| compound | symmetry | case | theory | remark | result |
|---|---|---|---|---|---|
| zinc-blende GaAs | F-43m | Sb on Ga's site, in the growth that favours it most | r²SCAN with HSE06 band edges | - | defect formation energy of the +2 charge state for EF at the valence band edge 0.31 eV; defect formation energy of the +1 charge state for EF at the valence band edge 0.93 eV; defect formation energy of the 0 charge state for EF at the valence band edge 1.97 eV; defect formation energy of the -1 charge state for EF at the valence band edge 3.74 eV; defect formation energy of the -2 charge state for EF at the valence band edge 5.58 eV |
| Sr₃Ge₂B₆O₁₆ | P1̄, no. 2 | H at an interstitial site, at the allowed chemical potentials that minimize its formation energy | r²SCAN with HSE06 band edges | - | defect formation energy of the +1 charge state for EF at the valence band edge -1.78 eV; defect formation energy of the -1 charge state for EF at the valence band edge 5.84 eV |
| OsSbSe | P2₁/c, no. 14 | Se-site vacancy, at the allowed chemical potentials that minimize its formation energy | r²SCAN with HSE06 band edges | further charges may be stable | defect formation energy of the -1 charge state for EF at the valence band edge 4.57 eV; defect formation energy of the -2 charge state for EF at the valence band edge 5.54 eV; defect formation energy of the -3 charge state for EF at the valence band edge 7.36 eV; defect formation energy of the -4 charge state for EF at the valence band edge 9.31 eV |
| T-yttrium tantalate | I4₁/a, no. 88 | antisite Ta on the Y sublattice, at the allowed chemical potentials that minimize its formation energy | r²SCAN with HSE06 band edges | further charges may be stable | defect formation energy of the +2 charge state for EF at the valence band edge -6.77 eV; defect formation energy of the +1 charge state for EF at the valence band edge -2.68 eV; defect formation energy of the 0 charge state for EF at the valence band edge 2.37 eV |
| ordered Hf₀.₇₅Zr₀.₂₅S₂ | R3̄m, no. 166 | Fe atom occupying a Hf lattice site, at the allowed chemical potentials that minimize its formation energy | r²SCAN+rVV10 with HSE06 band edges | - | defect formation energy of the +1 charge state for EF at the valence band edge 1.37 eV; defect formation energy of the 0 charge state for EF at the valence band edge 1.75 eV; defect formation energy of the -1 charge state for EF at the valence band edge 2.34 eV; defect formation energy of the -2 charge state for EF at the valence band edge 3.85 eV |
| Bi₂Se₂S | Pnma, no. 62 | Ni atom occupying a Bi lattice site, Wyckoff 4c, x = 0.01, y = 0.25, z = 0.17, in the chemical potential limit that most favors the defect | r²SCAN+rVV10 with HSE06 band edges | further charges may be stable | defect formation energy of the +3 charge state for EF at the valence band edge -0.24 eV; defect formation energy of the +2 charge state for EF at the valence band edge 0.71 eV; defect formation energy of the +1 charge state for EF at the valence band edge 1.13 eV; defect formation energy of the 0 charge state for EF at the valence band edge 1.65 eV; defect formation energy of the -1 charge state for EF at the valence band edge 2.03 eV; defect formation energy of the -2 charge state for EF at the valence band edge 3.11 eV |
| Mg₂ZnTe₃ | Cc, no. 9 | antisite Mg on the Zn sublattice, at the allowed chemical potentials that minimize its formation energy | r²SCAN+rVV10 with HSE06 band edges | - | defect formation energy of the 0 charge state for EF at the valence band edge -0.03 eV |
| CaGe₄O₉ | C2, no. 5 | antisite Ge on the Ca sublattice, at the allowed chemical potentials that minimize its formation energy | r²SCAN with HSE06 band edges | - | defect formation energy of the +2 charge state for EF at the valence band edge -2.26 eV; defect formation energy of the +1 charge state for EF at the valence band edge -0.44 eV; defect formation energy of the 0 charge state for EF at the valence band edge 1.41 eV |